| Crystal | Symmetry | Case | Method | Result | expt. |
|---|---|---|---|---|---|
| pentlandite Co8FeS8 | - | double counting: fixed, kelvin: 600 | PBEsol+DMFT at 600 K with a fixed double counting, paramagnetic | PM-state E_gap (DMFT) 0.0 eV; mass renormalisation factor within DMFT 1.5; DMFT electronic specific heat coefficient per formula unit 27.4 mJ/(mol K²); largest screened local moment along one axis from paramagnetic DMFT 0.2 Bohr magnetons; largest single-axis instantaneous local moment from dynamical mean-field theory 1.64 Bohr magnetons | - |
| iron cobalt silicide Fe3Co4Si | Im-3m | double counting: fixed, kelvin: 1200 | PBEsol+DMFT at 1200 K with a fixed double counting, paramagnetic | PM-state E_gap (DMFT) 0.0 eV; largest screened local moment along one axis from paramagnetic DMFT 2.3 Bohr magnetons; largest single-axis instantaneous local moment from dynamical mean-field theory 2.60 Bohr magnetons | - |
| Ni-Sn compound Ni8Sn | I4/mmm | double counting: fixed, kelvin: 600 | PBEsol+DMFT at 600 K with a fixed double counting, paramagnetic | PM-state E_gap (DMFT) 0.0 eV; mass renormalisation factor within DMFT 1.9; DMFT electronic specific heat coefficient per formula unit 78.3 mJ/(mol K²); largest screened local moment along one axis from paramagnetic DMFT 0.2 Bohr magnetons; largest single-axis instantaneous local moment from dynamical mean-field theory 1.02 Bohr magnetons | - |
| Fe-Co-Ir compound FeCo2Ir2 | P63/mmc | double counting: fixed, kelvin: 600 | PBEsol+DMFT at 600 K with a fixed double counting, paramagnetic | PM-state E_gap (DMFT) 0.0 eV; mass renormalisation factor within DMFT 2.2; DMFT electronic specific heat coefficient per formula unit 47.1 mJ/(mol K²); largest screened local moment along one axis from paramagnetic DMFT 1.3 Bohr magnetons; largest single-axis instantaneous local moment from dynamical mean-field theory 2.26 Bohr magnetons | - |
| Ti-V-Ir compound Ti5VIr2 | P-4m2 | double counting: fixed, kelvin: 600 | PBEsol+DMFT at 600 K with a fixed double counting, paramagnetic | PM-state E_gap (DMFT) 0.0 eV; mass renormalisation factor within DMFT 1.2; DMFT electronic specific heat coefficient per formula unit 29.4 mJ/(mol K²); largest screened local moment along one axis from paramagnetic DMFT 0.4 Bohr magnetons; largest single-axis instantaneous local moment from dynamical mean-field theory 1.95 Bohr magnetons | - |
| calcium lanthanum vanadium oxide CaLa2VO6 | P21/c | double counting: following, kelvin: 1200 | PBEsol+DMFT at 1200 K, paramagnetic | PM-state E_gap (DMFT) 0.8 eV; largest screened local moment along one axis from paramagnetic DMFT 1.0 Bohr magnetons; largest single-axis instantaneous local moment from dynamical mean-field theory 1.52 Bohr magnetons | - |
| iron nickel phosphide FeNiP | P-62m | double counting: fixed, kelvin: 600 | PBEsol+DMFT at 600 K with a fixed double counting, paramagnetic | PM-state E_gap (DMFT) 0.0 eV; mass renormalisation factor within DMFT 2.1; DMFT electronic specific heat coefficient per formula unit 27.2 mJ/(mol K²); largest screened local moment along one axis from paramagnetic DMFT 0.8 Bohr magnetons; largest single-axis instantaneous local moment from dynamical mean-field theory 1.79 Bohr magnetons | - |
| cesium titanium telluride CsTiTe2 | C2/m | double counting: fixed, kelvin: 600 | PBEsol+DMFT at 600 K with a fixed double counting, paramagnetic | PM-state E_gap (DMFT) 0.0 eV; mass renormalisation factor within DMFT 2.4; DMFT electronic specific heat coefficient per formula unit 46.6 mJ/(mol K²); largest screened local moment along one axis from paramagnetic DMFT 1.0 Bohr magnetons; largest single-axis instantaneous local moment from dynamical mean-field theory 1.66 Bohr magnetons | - |
| G-phase Nb6Fe16Si7 | - | - | PBEsol+DMFT at 600 K with a fixed double counting, paramagnetic | PM-state E_gap (DMFT) 0.0 eV; mass renormalisation factor within DMFT 1.6; DMFT electronic specific heat coefficient per formula unit 114.5 mJ/(mol K²); largest single-axis instantaneous local moment from dynamical mean-field theory 1.88 Bohr magnetons; largest screened local moment along one axis from paramagnetic DMFT 0.6 Bohr magnetons | - |
| perovskite CdVO3 | Pnma | double counting: following, kelvin: 600 | PBEsol+DMFT at 600 K, paramagnetic | PM-state E_gap (DMFT) 0.0 eV; mass renormalisation factor within DMFT 2.7; DMFT electronic specific heat coefficient per formula unit 19.9 mJ/(mol K²); largest screened local moment along one axis from paramagnetic DMFT 0.7 Bohr magnetons; largest single-axis instantaneous local moment from dynamical mean-field theory 1.58 Bohr magnetons | - |
| iron nitride FeN | F-43m | double counting: following, kelvin: 600 | PBEsol+DMFT at 600 K, paramagnetic | PM-state E_gap (DMFT) 0.8 eV; largest screened local moment along one axis from paramagnetic DMFT 4.2 Bohr magnetons; largest single-axis instantaneous local moment from dynamical mean-field theory 4.23 Bohr magnetons | - |
| MnThI6 | R3 | double counting: following, kelvin: 600 | PBEsol+DMFT at 600 K, paramagnetic | PM-state E_gap (DMFT) 2.8 eV; largest screened local moment along one axis from paramagnetic DMFT 4.8 Bohr magnetons; largest single-axis instantaneous local moment from dynamical mean-field theory 4.86 Bohr magnetons | - |
| Ni-Pt-Zn compound Ni3Pt5Zn2 | Cmmm | double counting: fixed, kelvin: 600 | PBEsol+DMFT at 600 K with a fixed double counting, paramagnetic | PM-state E_gap (DMFT) 0.0 eV; mass renormalisation factor within DMFT 1.6; DMFT electronic specific heat coefficient per formula unit 45.7 mJ/(mol K²); largest screened local moment along one axis from paramagnetic DMFT 0.3 Bohr magnetons; largest single-axis instantaneous local moment from dynamical mean-field theory 1.06 Bohr magnetons | - |
| Mn-Pt-Sn compound Mn5PtSn2 | P4/mmm | double counting: fixed, kelvin: 600 | PBEsol+DMFT at 600 K with a fixed double counting, paramagnetic | PM-state E_gap (DMFT) 0.0 eV; largest screened local moment along one axis from paramagnetic DMFT 3.6 Bohr magnetons; largest single-axis instantaneous local moment from dynamical mean-field theory 3.70 Bohr magnetons | - |
| MnB2O4 | I-4 | double counting: following, kelvin: 600 | PBEsol+DMFT at 600 K with no U on the anions, paramagnetic | PM-state E_gap (DMFT) 4.4 eV; largest screened local moment along one axis from paramagnetic DMFT 4.8 Bohr magnetons; largest single-axis instantaneous local moment from dynamical mean-field theory 4.84 Bohr magnetons | - |
| NiAs-type NiBi | P63/mmc | double counting: fixed, kelvin: 600 | PBEsol+DMFT at 600 K with a fixed double counting, paramagnetic | PM-state E_gap (DMFT) 0.0 eV; mass renormalisation factor within DMFT 1.3; DMFT electronic specific heat coefficient per formula unit 3.5 mJ/(mol K²); largest screened local moment along one axis from paramagnetic DMFT 0.1 Bohr magnetons; largest single-axis instantaneous local moment from dynamical mean-field theory 0.95 Bohr magnetons | NiBi (B8_1, P63/mmc): band gap 0 eV (a metal, no gap) |